First-principles data

Mg₂NbN₃ (Cmcm); DFT-PBEsol; unit-cell volume (24 atoms) 292.2 Å³
KAuC₂ (P4/mmm); DFT-PBEsol; volume of the conventional unit cell 92.66 Å³; number of atoms in the cell 4
KSrB3O6 (C2221); DFT-r2SCAN; volume of the conventional unit cell (44 atoms) 653.0 Å³; volume per atom 14.84 Å³
CaZrSiGeO7 (P1); MACE-MPA-0+D3(BJ) (machine-learned potential); unit cell volume (Z = 1) 145.2 Å³; volume per atom 13.20 Å³
anti-Ruddlesden–Popper Ca₄Bi₂O; DFT-HSE06; unit cell volume 371.4 Å³; number of formula units Z 2
InZr2Ti (P4/mmm); DFT-PBEsol; cell volume V (4 atoms) 82.58 Å³; volume per atom 20.64 Å³
In₂SeS (P6₃mc); PBE+D3(BJ); unit-cell volume 223.4 Å³; number of formula units Z 2
La₃Cr₅SnO₁₄ (P321); PBE+U; conventional cell volume 316.2 Å³; number of atoms in the cell 23